- SrLa2Se3 (space group P-3m1): r2SCAN+rVV10 La 5d orbital occupancy per atom 2.1, La 4f orbital occupancy per atom 0.2, lanthanum 4f band centre (filled states only, Fermi level at zero) -2.54 eV, Se 4p orbital occupancy per atom 4.8, selenium 4p band centre (filled states only, Fermi level at zero) -4.32 eV
- tetragonal Sc4Rh3Ga (space group P4/mmm, No. 123): DFT (r2SCAN) Sc 3d orbital occupancy per atom 1.8, scandium 3d band centre (filled states only, Fermi level at zero) -2.54 eV, Rh 4d orbital occupancy per atom 8.4, rhodium 4d band centre (filled states only, Fermi level at zero) -2.94 eV, Ga 4s orbital occupancy per atom 1.2, gallium 4s band centre (filled states only, Fermi level at zero) -6.66 eV
- tetragonal Sc3Au2Ga (space group P4/mmm, No. 123): DFT (r2SCAN) Ga 4p orbital occupancy per atom 2.6, gallium 4p band centre (filled states only, Fermi level at zero) -2.56 eV
- CaSiO3 (space group Imma): DFT (r2SCAN) Si 3p orbital occupancy per atom 0.9, centre of gravity of the occupied Si 3p states with respect to the top of the valence band -6.43 eV, O 2p orbital occupancy per atom 5.2, centre of gravity of the occupied O 2p states with respect to the top of the valence band -3.24 eV